Computed values

According to DFT (r2SCAN), Mn2CoSb in Imm2 has a unit cell volume (Z = 2) of 121.2 Å³.
According to r²SCAN+rVV10, Cs2HgSiTe4 in Fddd, orthorhombic has a cell volume V (Z = 8) of 2578 Å³ and a volume per atom of 40.28 Å³.
According to DFT (r2SCAN), KLiMgTe2 in P3m1, trigonal has a cell volume of 157.9 Å³, a number of formula units Z of 1 and a volume per atom of 31.58 Å³.
At the hybrid DFT (HSE06) level, La2Pd2In in P4/mbm, tetragonal shows a volume of the conventional unit cell (Z = 2) of 249.6 Å³.